Computed values

Task: estimate the r2SCAN+rVV10 with HSE06 band edges result for a GeH/ZrNBr heterobilayer (remark: this method failed a lab check: barrier for holes).
Answer: barrier height for holes going from ZrNBr to GeH -1.89 eV

Q: What does r2SCAN+rVV10 with HSE06 band edges give for a BiOI/MoSi$_{2}$N$_{4}$ heterobilayer (remark: this method failed a lab check: barrier for holes)?
A: The barrier height for holes going from MoSi$_{2}$N$_{4}$ to BiOI is 0.823 eV.

Q: What does r2SCAN+rVV10 with HSE06 band edges give for a ZrSeS/Mo$_{0.25}$W$_{0.75}$Te$_{2}$ heterobilayer (remark: unreliable, as it has next to no gap; this method failed a lab check: barrier for holes)?
A: The barrier height for holes going from Mo$_{0.25}$W$_{0.75}$Te$_{2}$ to ZrSeS is 1.286 eV.

Q: What does r2SCAN+rVV10 with HSE06 band edges give for a MoSeTe/WSeS heterobilayer (remark: this method failed a lab check: barrier for holes)?
A: The barrier height for holes going from WSeS to MoSeTe is -0.844 eV.

Task: estimate the r2SCAN+rVV10 with HSE06 band edges result for a MoSSe/PdSe$_{2}$ heterobilayer (remark: this method failed a lab check: barrier for holes).
Answer: barrier height for holes going from PdSe$_{2}$ to MoSSe -0.363 eV

Task: estimate the r2SCAN+rVV10 with HSE06 band edges result for HfSeS on MoTeSe (remark: this method failed a lab check: barrier for holes).
Answer: barrier height for holes going from MoTeSe to HfSeS 0.348 eV

Task: estimate the r2SCAN+rVV10 with HSE06 band edges result for an AlOCl/HfS$_{2}$ heterobilayer (remark: this method failed a lab check: barrier for holes).
Answer: barrier height for holes going from HfS$_{2}$ to AlOCl 1.99 eV

Task: estimate the r2SCAN+rVV10 with HSE06 band edges result for InSe on CdI2 (remark: this method failed a lab check: barrier for holes).
Answer: barrier height for holes going from CdI$_{2}$ to InSe -0.211 eV

Task: estimate the r2SCAN+rVV10 with HSE06 band edges result for a BN/WSi$_{2}$N$_{4}$ heterobilayer (remark: this method failed a lab check: barrier for holes).
Answer: barrier height for holes going from WSi$_{2}$N$_{4}$ to BN 1.02 eV

Task: estimate the r2SCAN+rVV10 with HSE06 band edges result for a MoSSe/antimonene heterobilayer (remark: this method failed a lab check: barrier for holes).
Answer: barrier height for holes going from antimonene to MoSSe 0.697 eV

Q: What does r2SCAN+rVV10 with HSE06 band edges give for a GaSe/PbFI heterobilayer (remark: this method failed a lab check: barrier for holes)?
A: The barrier height for holes going from PbFI to GaSe is -0.656 eV.

Task: estimate the r2SCAN+rVV10 with HSE06 band edges result for a BN/MoS$_{2}$ heterobilayer (remark: this method failed a lab check: barrier for holes).
Answer: barrier height for holes going from MoS$_{2}$ to BN 0.465 eV

Task: estimate the r2SCAN+rVV10 with HSE06 band edges result for a GaS/WSe$_{2}$ heterobilayer (remark: this method failed a lab check: barrier for holes).
Answer: barrier height for holes going from WSe$_{2}$ to GaS 1.579 eV

Q: What does r2SCAN+rVV10 with HSE06 band edges give for a MoSTe/InSe heterobilayer (remark: this method failed a lab check: barrier for holes)?
A: The barrier height for holes going from InSe to MoSTe is -1.654 eV.

Q: What does r2SCAN+rVV10 with HSE06 band edges give for a BiOCl/PtO$_{2}$ heterobilayer (remark: this method failed a lab check: barrier for holes)?
A: The barrier height for holes going from PtO$_{2}$ to BiOCl is -0.0998 eV.

Q: What does r2SCAN+rVV10 with HSE06 band edges give for PtSeTe on MoSSe (remark: this method failed a lab check: barrier for holes)?
A: The barrier height for holes going from MoSSe to PtSeTe is -0.711 eV.

Q: What does r2SCAN+rVV10 with HSE06 band edges give for a SnS$_{2}$/ZrNCl heterobilayer (remark: this method failed a lab check: barrier for holes)?
A: The barrier height for holes going from ZrNCl to SnS$_{2}$ is -0.006 eV.